DFT results

Q: What does r2SCAN with spin–orbit coupling give for holes in LaP3O9 (space group C2221)?
A: The Seebeck coefficient at 300 K and a carrier concentration of 1e+18 cm⁻³ is 730 μV K⁻¹, the Seebeck coefficient at 300 K and a carrier concentration of 1e+19 cm⁻³ is 531 μV K⁻¹, the Seebeck coefficient at 300 K and a carrier concentration of 1e+20 cm⁻³ is 333 μV K⁻¹ and the Seebeck coefficient at 300 K and a carrier concentration of 1e+21 cm⁻³ is 136 μV K⁻¹.

Q: What does r2SCAN+rVV10 give for C10H11N3O5 (space group P-1)?
A: The E_form is -0.3 eV per atom.

Task: estimate the r2SCAN+rVV10 result for the (010) face of cesium copper bromide (CsCu2Br3) (space group Cmcm) (terminated by half a layer of Cu over 2 Br, from the bulk band edges).
Answer: conduction band minimum below the vacuum level 3.3 eV

Task: estimate the TASK result for strontium chromium tantalum oxide (Sr2CrTaO6) (space group P4/mbm) (spins antiparallel between neighbouring (100) planes).
Answer: largest local magnetic moment (spin contribution) 2.941 Bohr magnetons